## MgHfBi (space group P4/nmm)
DFT-r2SCAN results
density: 9.53 g/cm³
energy above competing phases: -59 meV/atom
cohesive energy: 3.76 eV/atom
states at Fermi level: 0.25 per eV per atom

## Na2Ca3Si6O16 (space group P-1)
DFT-r2SCAN results
density: 2.74 g/cm³
energy above competing phases: 1 meV/atom
cohesive energy: 6.10 eV/atom